Within OFR2, AgAl2Te3I (Cm) (remark: doubtful) is found to have an electron effective mass of 0.30 m_e.
Within DFT-r2SCAN, Mg2Ag2Zn5Al (P4/mbm) is found to have a states at the Fermi level per eV per atom of its element (Ag 4d) of 0.027, a states at the Fermi level per eV per atom of its element (Zn 3d) of 0.006 and a states at the Fermi level per eV per atom of its element (Al 3p) of 0.31.
Lu2OSeF2 (R-3m) was studied in DFT-r2SCAN, where its volume equals 14.7 Å³/atom.
Within rigid-ion Morse (force field), Sc2ZnO4 (R3m) (remark: without LO-TO splitting) is found to have a highest zone-center phonon of 882 cm-1.
Within PET-OMAD-S (machine-learned potential), WPt4 (I4/m) is found to have a lowest optical phonon at the zone centre (negative if imaginary) of 111.9 cm⁻¹.
ScAl3 (R-3m) was studied in DFT-r2SCAN, where its states at the Fermi level per eV per atom of its element (Sc 3d) equals 0.48 and its states at the Fermi level per eV per atom of its element (Al 3p) equals 0.17.
Fe6Ge2Si (P-62m) was studied in DFT-r2SCAN, where its magnetic moment equals 1.46 μB/atom.
Electrons in Ba(OH)2 (P2_1/c) was studied in HSE06 + spin-orbit coupling, where its Seebeck coefficient at 900 K (doping 1e+18 per cm³) equals -526 μV/K, its Seebeck coefficient at 900 K (doping 1e+19 per cm³) equals -330 μV/K and its Seebeck coefficient at 900 K (doping 1e+20 per cm³) equals -149 μV/K.
CsTl2In3I6 (C2/m) was studied in r2SCAN+rVV10, where its energy above hull equals 45 meV/atom, its cohesive energy equals 2.60 eV/atom, its density equals 5.62 g/cm³ and its formation energy with spin-orbit coupling equals -0.720 eV/atom.
Within r2SCAN+rVV10, GdYBi22As8Te24 (P1) (remark: the magnetic order is undecided) is found to have a magnetic moment of 0.12 μB/atom.
CaRuIrGe2 (I-4m2) was studied in DFT-r2SCAN, where its electrons per atom (filled shells, Ru 4d) equals 7.6, its band centre from the Fermi level (filled shells, Ru 4d) equals -2.23 eV, its electrons per atom (filled shells, Ir 5d) equals 8.2, its band centre from the Fermi level (filled shells, Ir 5d) equals -3.00 eV, its electrons per atom (filled shells, Ge 4s) equals 1.4 and its band centre from the Fermi level (filled shells, Ge 4s) equals -9.37 eV.
Ba6Ga2I3Br (C2/m) was studied in r2SCAN+rVV10, where its quadrupole coupling size (Br) equals 27.3 MHz and its highest NQR line (Br) equals 13.7 MHz.
Within HSE06, corrected for spin-orbit coupling, tetragonal Na3SbS4 (P-421c) is found to have a calculated band gap of 3.16 eV.
Within DFT-r2SCAN, KCmO2 (R-3m) is found to have a mean Bader charge (K) of 0.81 e, a mean Bader charge (Cm) of 2.01 e and a mean Bader charge (O) of -1.41 e.
Zr4TaN7 (C2) was studied in HSEsol, where its calculated least direct gap equals 1.20 eV, its calculated band gap with spin-orbit coupling equals 0.70 eV, its density equals 7.73 g/cm³ and its energy above competing phases equals 20 meV/atom.
Within DFT-r2SCAN, L21 Ni2ZrGa is found to have a mean phonon frequency (Ni) of 126 cm-1, a mean phonon frequency (Zr) of 178 cm-1 and a mean phonon frequency (Ga) of 160 cm-1.